First-principles data

Compound  Symmetry  System  Method  Result  expt.
PtSbTe  Pmn2$_1$, #31  -  r2SCAN+rVV10  energy above hull 70 meV/atom; cohesive energy 4.22 eV/atom; states at Fermi level 0.52 per eV per atom; unenhanced Sommerfeld coefficient 3.69 mJ/(mol K²); density 9.94 g/cm³; formation energy with spin-orbit coupling -0.381 eV/atom  -
Co$_3$Al$_2$Si  P$\bar{3}$m1, #164  -  PBEsol+DMFT  electronic heat capacity coefficient γ 29.490 mJ/(mol K²)  -
Eu$_2$TcH$_6$  Fm$\bar{3}$m, #225  -  r2SCAN  energy above hull 0.0 meV/atom; cohesive energy 3.32 eV/atom; states at Fermi level 1.00 per eV per atom; unenhanced Sommerfeld coefficient 21.24 mJ/(mol K²); density 6.68 g/cm³  -
La$_2$Ni$_3$  Cmcm, #63  -  r2SCAN  energy above hull 12 meV/atom; cohesive energy 4.62 eV/atom; states at Fermi level 0.80 per eV per atom; unenhanced Sommerfeld coefficient 9.40 mJ/(mol K²); density 7.30 g/cm³  -
PbTiTaO$_6$  P$\bar{3}$1c, #163  -  r2SCAN  energy above hull 78 meV/atom; cohesive energy 6.19 eV/atom; states at Fermi level 0.40 per eV per atom; unenhanced Sommerfeld coefficient 8.46 mJ/(mol K²); density 7.65 g/cm³; formation energy with spin-orbit coupling -2.546 eV/atom  -
In$_3$CrZr$_3$S$_8$  P2$_1$/m, #11  -  r2SCAN  energy above hull 73 meV/atom; cohesive energy 4.65 eV/atom; states at Fermi level 0.45 per eV per atom; unenhanced Sommerfeld coefficient 16.1 mJ/(mol K²); density 4.30 g/cm³  -
ZrPd$_5$Au$_6$  Immm, #71  -  r2SCAN  energy above hull 44 meV/atom; cohesive energy 4.21 eV/atom; states at Fermi level 0.40 per eV per atom; unenhanced Sommerfeld coefficient 11.2 mJ/(mol K²); density 15.07 g/cm³; formation energy with spin-orbit coupling -0.326 eV/atom  -
MnCrB$_2$  P2/c, #13  2 + 2 superlattice  PBEsol+DMFT  electronic heat capacity coefficient γ 13.092 mJ/(mol K²)  -
chalcopyrite silver aluminum selenide (AgAlSe2)  I$\bar{4}$2d, #122  -  r2SCAN  isochoric heat capacity (50 K) 38.0 J/(mol K); isochoric heat capacity (100 K) 63.6 J/(mol K); isochoric heat capacity (200 K) 85.2 J/(mol K); isochoric heat capacity (298 K) 92.4 J/(mol K); isochoric heat capacity (600 K) 97.6 J/(mol K); isochoric heat capacity (1000 K) 99.2 J/(mol K)  -
Ti$_2$IrPd  P4/mmm, #123  -  r2SCAN  energy above hull 17 meV/atom; cohesive energy 5.91 eV/atom; states at Fermi level 0.70 per eV per atom; unenhanced Sommerfeld coefficient 6.56 mJ/(mol K²); density 10.77 g/cm³; formation energy with spin-orbit coupling -0.755 eV/atom  -
Pt$_2$Co$_3$Ru$_3$Al$_8$  I4/mmm, #139  -  PBEsol+DMFT  electronic heat capacity coefficient γ 9.26 mJ/(mol K²)  -
La$_2$CuAu$_2$  C2/m, #12  -  r2SCAN  energy above hull 29 meV/atom; cohesive energy 4.41 eV/atom; states at Fermi level 0.76 per eV per atom; unenhanced Sommerfeld coefficient 9.00 mJ/(mol K²); density 9.88 g/cm³; formation energy with spin-orbit coupling -0.717 eV/atom  -
ScCo$_6$Si$_4$  P$\bar{6}$m2, #187  -  r2SCAN  energy above hull 0.0 meV/atom; cohesive energy 5.15 eV/atom; states at Fermi level 0.45 per eV per atom; unenhanced Sommerfeld coefficient 11.7 mJ/(mol K²); density 6.58 g/cm³  -
Zr$_{11}$Al$_7$  P$\bar{3}$1m, #162  -  a learned potential, harmonic, on a structure that the potential relaxed and DFT didn't  ratio of the lowest phonon gap's upper edge to its lower (1 if there is no gap) by a learned potential 1.09; zero-point energy by a learned potential 35.5 meV per atom; vibrational entropy at 298 K by a learned potential 547 J/(mol K)  -
K$_2$Ga$_3$  I4/mmm, #139  -  a learned potential, harmonic, at constant volume, without any electrons' part, on a structure that the potential relaxed and DFT didn't  harmonic heat capacity at 298 K by a learned potential 121.0 J/(mol K)  -
Aurivillius-phase SrBi2Ta2O9  Cmc21  -  r2SCAN  vibrational entropy (50 K) 35 J/(mol K); vibrational entropy (100 K) 105 J/(mol K); vibrational entropy (200 K) 235 J/(mol K); vibrational entropy (298 K) 337 J/(mol K); vibrational entropy (600 K) 553 J/(mol K); vibrational entropy (1000 K) 724 J/(mol K)  standard entropy 339.2 J/(mol K) (298.15 K, low-temperature heat capacity)